Simulation summary

LAK run on C49-TiSi2 finished: cell volume V (Z = 4) = 171.6 Å³
DFT-r2SCAN run on Au1 Pt6 Sb1 (Fm-3m, cubic) finished: conventional cell volume (32 atoms) = 517.3 Å³
DFT-PBEsol run on V4CoRu3 (Im-3m) finished: unit-cell volume = 205.2 Å³, number of atoms in the cell = 16
DFT-r2SCAN run on Ba1 Ge2 Pd1 (Pmmn, orthorhombic) finished: unit-cell volume = 193.9 Å³, number of formula units Z = 2
r2SCAN+D3 run on CsCdAuS2 (Cmme) finished: unit cell volume (Z = 4) = 555.8 Å³, volume per atom = 27.79 Å³
r2SCAN+rVV10 run on Al1 I1 Y1 (P-3m1, trigonal) finished: cell volume (Z = 2) = 179.2 Å³
DFT-r2SCAN run on Ga1 O4 V1 (I-4, tetragonal) finished: volume of the conventional unit cell = 232.6 Å³, number of formula units Z = 2
r2SCAN+rVV10 run on Co1 F2 H4 O2 (C2/m, monoclinic) finished: volume of the unit cell (Z = 2) = 143.3 Å³
DFT-PBEsol run on C1 N2 Ta2 V1 (P3m1, trigonal) finished: unit-cell volume (Z = 1) = 60.99 Å³
AM05 run on In2 K2 S3 Te1 (C2, monoclinic) finished: volume of the unit cell (16 atoms) = 516.3 Å³
PET-OMAD-S (machine-learned potential) run on CrB-type NbB (Cmcm, orthorhombic) finished: unit cell volume (8 atoms) = 89.88 Å³
DFT-r2SCAN run on Ca1 F12 Si2 Sr1 (R-3, rhombohedral) finished: volume of the conventional unit cell (hexagonal axes) = 659.0 Å³, number of atoms in the cell = 48, volume per atom = 13.73 Å³
DFT-HSE06 run on zircon-type ZrSiO4 finished: cell volume V (Z = 4) = 261.1 Å³
BLYP+D3(BJ) run on Te1 Zn1 (P6222, hexagonal) finished: cell volume V = 151.0 Å³, number of formula units Z = 3
PBEsol+D3(BJ) run on Cl1 F1 Li1 (I4/mmm, tetragonal) finished: unit cell volume (12 atoms) = 167.4 Å³, volume per atom = 13.95 Å³
DFT-r2SCAN run on La2 O5 Sn1 (Pnma, orthorhombic) finished: unit cell volume (32 atoms) = 524.2 Å³
DFT-r2SCAN run on Ba1 Mn2 P2 (I4/mmm, tetragonal) finished: unit-cell volume = 213.0 Å³, number of atoms in the cell = 10
r2SCAN+rVV10 run on C12H9ClMnN8 (P-1, triclinic) finished: unit cell volume (Z = 2) = 676.4 Å³
AM05 run on iseite (Mn2Mo3O8) finished: conventional cell volume (26 atoms) = 290.9 Å³
DFT (LDA) run on molybdomenite (PbSeO3) finished: unit cell volume = 151.3 Å³, number of formula units Z = 2
r2SCAN+rVV10 run on Cr1 S8 Sb3 (R-3m, rhombohedral) finished: unit cell volume (hexagonal axes, 36 atoms) = 798.6 Å³, volume per atom = 22.18 Å³
PET-OMAD-S (machine-learned potential) run on C1 Zr2 (R-3m, rhombohedral) finished: unit-cell volume (hexagonal axes, 9 atoms) = 152.2 Å³
optB88-vdW run on Cd1 O2 Sn1 (P4mm, tetragonal) (remark: doubtful: it relaxed to a cell whose proportions differ from the given one's by over 8%) finished: volume of the conventional unit cell (4 atoms) = 69.00 Å³
r2SCAN+D3(BJ) run on Al1 P1 S1 Sn1 (P3m1, trigonal) finished: cell volume V (4 atoms) = 97.34 Å³
mBEEF run on ZrTiSi (P4/nmm) finished: unit cell volume (6 atoms) = 106.6 Å³, volume per atom = 17.77 Å³
SevenNet-l3i5 (machine-learned potential) run on Mg2ZnCd3O6 (Cm) finished: unit cell volume (Z = 2) = 350.9 Å³, volume per atom = 14.62 Å³
DFT-PBEsol run on Co1 Hg1 O1 Se1 (P3m1, trigonal) (remark: not the ground state) finished: unit-cell volume (4 atoms) = 67.73 Å³
AM05 run on rock-salt HgTe (Fm-3m, cubic) finished: cell volume V = 218.0 Å³, number of atoms in the cell = 8
DFT-PBEsol run on Ge4 Mo1 V1 (Cmmm, orthorhombic) finished: cell volume (12 atoms) = 175.3 Å³
DFT-PBEsol run on Fe1 Mn2 Pb1 (P4/mmm, tetragonal) (remark: doubtful) finished: unit cell volume = 58.33 Å³, number of atoms in the cell = 4, volume per atom = 14.58 Å³
DFT-r2SCAN run on MgNbRuIn (F-43m) finished: cell volume = 269.6 Å³, number of formula units Z = 4
DFT-r2SCAN run on Sr2CdZrS5 (Cmc21) finished: volume of the conventional unit cell (36 atoms) = 866.2 Å³, volume per atom = 24.06 Å³